Computed values

Task: estimate the r2SCAN + SOC result for ZrFeRhSi2 (I-4m2).
Answer: magnetic anisotropy constant 0.60 MJ/m³ and magnetic anisotropy energy 0.27 meV per magnetic atom

Task: estimate the r2SCAN + SOC result for La2FeC (Immm).
Answer: magnetic anisotropy constant 0.17 MJ/m³

Q: What does r2SCAN + SOC give for VCuAu2 (P4/mmm, #123)?
A: The magnetic anisotropy constant is -0.86 MJ/m³ and the magnetic anisotropy energy is -0.33 meV per magnetic atom.

Q: What does r2SCAN + SOC give for Ni2RhPt (I-4m2, #119)?
A: The magnetic anisotropy constant is 6.47 MJ/m³, the magnetic anisotropy energy is 0.69 meV per magnetic atom, the magnetic anisotropy field is 24 T, the magnetic hardness parameter is 4.12, the bound on the energy product is 95 kJ/m³ and the spin magnetisation is 0.69 T.

Q: What does r2SCAN + SOC give for TiV5Ga2 (P-4m2, #115)?
A: The magnetic anisotropy constant is 0.11 MJ/m³ and the spin magnetisation is 0.15 T.

Q: What does r2SCAN + SOC give for Ca2FeRh2 (Immm, #71)?
A: The magnetic anisotropy constant is 0.58 MJ/m³ and the magnetic anisotropy energy is 0.36 meV per magnetic atom.

Q: What does r2SCAN + SOC give for Rh2Pt8Ag (C2/m, #12)?
A: The magnetic anisotropy constant is 1.56 MJ/m³, the magnetic anisotropy energy is 0.81 meV per magnetic atom, the magnetic anisotropy field is 13 T, the magnetic hardness parameter is 4.74, the bound on the energy product is 17 kJ/m³ and the spin magnetisation is 0.29 T.

Q: What does r2SCAN + SOC give for Sc4CoRhCu2 (R-3m, #166)?
A: The magnetic anisotropy constant is -0.083 MJ/m³ and the magnetic anisotropy energy is -0.069 meV per magnetic atom.

Task: estimate the r2SCAN + SOC result for Ag4MnSe4 (I-42m).
Answer: magnetic anisotropy constant -0.92 MJ/m³, magnetic anisotropy energy -1.2 meV per magnetic atom and spin magnetisation 0.18 T

In experiments on MnSb (P63/mmc), the saturation magnetisation is 0.89 T (293 K).
Task: estimate the r2SCAN + SOC result for NiAs-type MnSb.
Answer: magnetic anisotropy constant -0.23 MJ/m³, magnetic anisotropy energy -0.063 meV per magnetic atom and spin magnetisation 1.00 T

Q: What does r2SCAN + SOC give for Zr4MnIr3 (I4/mmm, #139)?
A: The magnetic anisotropy constant is 1.67 MJ/m³, the magnetic anisotropy energy is 1.5 meV per magnetic atom, the magnetic anisotropy field is 16 T, the magnetic hardness parameter is 5.69, the bound on the energy product is 13 kJ/m³ and the spin magnetisation is 0.25 T.

Q: What does r2SCAN + SOC give for ScFeNiGe2 (I-4m2, #119)?
A: The magnetic anisotropy constant is -1.08 MJ/m³ and the magnetic anisotropy energy is -0.51 meV per magnetic atom.

Q: What does r2SCAN + SOC give for Sc2MnIr3Si4 (P-4m2, #115)?
A: The magnetic anisotropy constant is 1.16 MJ/m³ and the magnetic anisotropy energy is 1.1 meV per magnetic atom.

Q: What does r2SCAN + SOC give for CrFeGe (P-3m1, #164)?
A: The magnetic anisotropy constant is 0.82 MJ/m³, the magnetic anisotropy energy is 0.099 meV per magnetic atom, the magnetic anisotropy field is 6.7 T, the magnetic hardness parameter is 3.30, the bound on the energy product is 19 kJ/m³ and the spin magnetisation is 0.31 T.

Task: estimate the r2SCAN + SOC result for VAgAu2 (P4/mmm, #123).
Answer: magnetic anisotropy constant -1.80 MJ/m³ and magnetic anisotropy energy -0.75 meV per magnetic atom

Q: What does r2SCAN + SOC give for FeAt2 (Ibam, #72)?
A: The magnetic anisotropy constant is 8.04 MJ/m³ and the magnetic anisotropy energy is 5.7 meV per magnetic atom.

Task: estimate the r2SCAN + SOC result for CoNi2Pt9 (P4/mmm, #123).
Answer: magnetic anisotropy constant 1.37 MJ/m³, magnetic anisotropy energy 0.49 meV per magnetic atom, magnetic anisotropy field 7.7 T, magnetic hardness parameter 2.95, bound on the energy product 39 kJ/m³ and spin magnetisation 0.44 T

Q: What does r2SCAN + SOC give for Zr5Fe3 (P4/mmm, #123)?
A: The magnetic anisotropy constant is 1.31 MJ/m³, the magnetic anisotropy energy is 0.40 meV per magnetic atom, the magnetic anisotropy field is 11 T, the magnetic hardness parameter is 4.17, the bound on the energy product is 19 kJ/m³ and the spin magnetisation is 0.31 T.

Task: estimate the r2SCAN + SOC result for CaCuCrS3 (P21/m, #11).
Answer: magnetic anisotropy constant 0.035 MJ/m³

Q: What does r2SCAN + SOC give for MnSbTe4 (C2/m, #12)?
A: The magnetic anisotropy constant is 1.38 MJ/m³, the magnetic anisotropy energy is 1.5 meV per magnetic atom and the spin magnetisation is 0.19 T.

Q: What does r2SCAN + SOC give for Na2CoO3 (C2/m, #12)?
A: The magnetic anisotropy constant is 0.34 MJ/m³ and the magnetic anisotropy energy is 0.13 meV per magnetic atom.

Task: estimate the r2SCAN + SOC result for Pd14AgAu (Amm2, #38).
Answer: magnetic anisotropy constant 0.12 MJ/m³, magnetic anisotropy energy 0.013 meV per magnetic atom and spin magnetisation 0.25 T

Task: estimate the r2SCAN + SOC result for Ti2CoPt (P2/m, #10).
Answer: magnetic anisotropy constant 0.42 MJ/m³, magnetic anisotropy energy 0.15 meV per magnetic atom and spin magnetisation 0.06 T

Q: What does r2SCAN + SOC give for YMnRuC2 (I-4m2, #119)?
A: The magnetic anisotropy constant is 1.52 MJ/m³, the magnetic anisotropy energy is 0.61 meV per magnetic atom, the magnetic anisotropy field is 8.9 T, the magnetic hardness parameter is 3.22, the bound on the energy product is 37 kJ/m³ and the spin magnetisation is 0.43 T.

Task: estimate the r2SCAN + SOC result for Li2BiIrO6 (R3, #146).
Answer: magnetic anisotropy constant 18.8 MJ/m³, magnetic anisotropy energy 13 meV per magnetic atom, magnetic anisotropy field 220 T, magnetic hardness parameter 22.67, bound on the energy product 9 kJ/m³ and spin magnetisation 0.21 T

Task: estimate the r2SCAN + SOC result for FeCo2Al4 (I4/mmm, #139).
Answer: magnetic anisotropy constant 0.39 MJ/m³ and magnetic anisotropy energy 0.073 meV per magnetic atom

Task: estimate the r2SCAN + SOC result for Ti5NbCo6 (Immm, #71).
Answer: magnetic anisotropy constant 0.045 MJ/m³, magnetic anisotropy field 0.24 T, magnetic hardness parameter 0.51, bound on the energy product 43 kJ/m³ and spin magnetisation 0.47 T

Q: What does r2SCAN + SOC give for LaMnIn4 (Pmma, #51)?
A: The magnetic anisotropy constant is 0.72 MJ/m³ and the magnetic anisotropy energy is 0.66 meV per magnetic atom.

Task: estimate the r2SCAN + SOC result for V2Ru3Si (Cmmm, #65).
Answer: magnetic anisotropy constant 0.028 MJ/m³, magnetic anisotropy energy 0.0091 meV per magnetic atom and spin magnetisation 0.24 T

Q: What does r2SCAN + SOC give for MnPtCu2 (I-4m2)?
A: The magnetic anisotropy constant is 2.34 MJ/m³ and the magnetic anisotropy energy is 0.77 meV per magnetic atom.